Crystal & Symmetry & Theory & Remark & Result \\
\hline
VPd3Ni2SiGe2 & Pm & revPBE & another spin order may be lower & net moment per formula unit 1.71 μB \\
CaNiGa & P6$_{3}$/mmc, no. 194 & DFT-r2SCAN & - & total magnetic moment 0.00 μB/formula unit \\
orthorhombic BiSbSe3 & Pnma & r2SCAN+rVV10 & - & total spin moment 0.00 μB/formula unit \\
TaCo$_{2}$ & Fd$\bar{3}$m, no. 227 & TM & - & net magnetic moment 0.66 μB per formula unit \\
Ca$_{2}$MnPd$_{3}$Sb$_{4}$ & P$\bar{4}$m2, no. 115 & DFT-r2SCAN & - & magnetic moment 3.94 μB/formula unit \\
SrLa5BiS7 & P1 & DFT-r2SCAN & - & magnetic moment 0.00 μB per formula unit \\
potassium tetrabromoplatinate(II) & P4/mmm, no. 123 & HSE06+D3 & - & net moment 0.00 μB per formula unit \\
magnesium telluride & F$\bar{4}$3m, no. 216 & vdW-DF3-opt2 & - & net moment per formula unit 0.00 μB \\
VMnGaC & P63mc & DFT-PBEsol & another spin order may be lower & net magnetic moment 1.75 μB per formula unit \\
AgInSi$_{2}$O$_{6}$ & C2/c, no. 15 & DFT-HSE06 & - & net moment per formula unit 0.00 μB \\
NeSn2O2 & I4/mmm & r2SCAN+rVV10 & - & magnetic moment per formula unit 0.00 μB \\
BaPtSbF & P4/nmm & DFT-r2SCAN & - & total magnetic moment per formula unit 0.00 μB \\
Al$_{28}$SiC$_{20}$ & C2/m, no. 12 & DFT-r2SCAN & - & magnetic moment 0.00 μB/formula unit \\
EuMn$_{2}$P$_{2}$ & P$\bar{3}$m1, no. 164 & PBEsol+U+SOC & other calculations of this phase find no net moment & net magnetic moment 10.52 μB per formula unit \\
LiAgTe$_{2}$F$_{10}$ & P$\bar{1}$, no. 2 & HSE06+D3 & - & net moment 0.00 μB/formula unit \\
Na$_{2}$MoF$_{6}$ & P$\bar{3}$1m, no. 162 & r2SCAN+U & the magnetic order is undecided & magnetic moment 2.00 μB/formula unit \\
V$_{3}$NbFe$_{2}$ & P4/mmm, no. 123 & SCAN+rVV10 & doubtful & magnetic moment 0.29 μB per formula unit \\
CsLiO & P2$_{1}$/c, no. 14 & r2SCAN+rVV10 & - & net moment per formula unit 0.00 μB \\
Ba$_{2}$Ge$_{17}$ & Fd$\bar{3}$m, no. 227 & DFT-r2SCAN & - & total magnetic moment 0.00 μB/formula unit \\
Cs$_{2}$Rb$_{2}$MoO$_{5}$ & C2, no. 5 & DFT-r2SCAN & - & magnetic moment per formula unit 0.00 μB \\
Zn$_{2}$InAl$_{3}$Se$_{8}$ & C2, no. 5 & r2SCAN+rVV10 & - & total spin moment 0.00 μB/formula unit \\
BiScSe3 & P21/m & r2SCAN+rVV10 & - & total magnetic moment 0.00 μB/formula unit \\
Co$_{6}$Zn$_{2}$BN & P4/mmm, no. 123 & DFT-r2SCAN & another spin order may be lower & total magnetic moment 8.11 μB per formula unit \\
CaZrAs$_{2}$ & I4$_{1}$/amd, no. 141 & DFT-r2SCAN & - & magnetic moment per formula unit 0.00 μB \\
Ag$_{2}$InGaSe$_{4}$ & I$\bar{4}$2m, no. 121 & DFT-r2SCAN & - & net magnetic moment 0.00 μB/formula unit \\
β-Ti$_{3}$Au & - & DFT (LDA) & - & net magnetic moment 0.00 μB per formula unit \\
neodymium oxytelluride & P$\bar{3}$m1, no. 164 & DFT-PBEsol & other calculations of this phase find no net moment & net magnetic moment 6.00 μB/formula unit \\
cadmium disulfate & C2/c, no. 15 & DFT-r2SCAN & - & net magnetic moment 0.00 μB per formula unit \\
Mg$_{3}$IrO$_{6}$ & R3, no. 146 & DFT-r2SCAN & the magnetic order is undecided & total magnetic moment 0.00 μB/formula unit \\
Li$_{4}$W$_{2}$Mn$_{3}$H$_{18}$ & Imm2, no. 44 & DFT-r2SCAN & - & net moment per formula unit 0.00 μB \\
2H-zinc selenide & - & DFT-r2SCAN & - & net moment per formula unit 0.00 μB \\
lithium amide & P2$_{1}$2$_{1}$2, no. 18 & vdW-DF3-opt2 & - & net moment 0.00 μB/formula unit \\